Calculations on TaNb2W3 in P4/mmm with PET-OMat-S (machine-learned potential) yield a lowest ω_opt(Γ) (< 0 if imaginary) of 68.08 cm^-1.
Calculations on Cr2Ga in I4/mmm with hybrid DFT (HSE06) yield a lowest ω_opt(Γ) (< 0 if imaginary) of 212.7 cm^-1.
Calculations on InAl2As3 in Imm2 (-3.6% biaxial strain in the (001) plane) with GFN1-xTB (tight binding) yield a lowest ω_opt(Γ) (< 0 if imaginary) of -36.89 cm^-1.
Calculations on Nb₃HfC₄ in Pm-3m, #221 with SevenNet-0 (machine-learned potential) yield a lowest ω_opt(Γ) (< 0 if imaginary) of 91.91 cm^-1.
With hybrid DFT (HSE06), we obtain for YLaP₂ in P4/mmm, #123 a lowest ω_opt(Γ) (< 0 if imaginary) of 101.7 cm^-1.
With CHGNet 0.3.0 (machine-learned potential), we obtain for CuFe₂Ca₃O₈ in Pmmm, #47 a lowest ω_opt(Γ) (< 0 if imaginary) of -243.5 cm^-1.
Calculations on Cu₇V in Fm-3m, #225 with PET-OMat-S (machine-learned potential) yield a lowest ω_opt(Γ) (< 0 if imaginary) of 92.78 cm^-1.
Calculations on InBiS₃ in P2₁/m, #11 (-0.8% biaxial strain in the (010) plane) with DFT (r2SCAN) yield a lowest ω_opt(Γ) (< 0 if imaginary) of 40.00 cm^-1, an average electronic part of the relative permittivity of 8.674 and an isotropically averaged refractive index n(λ → ∞) of 2.945.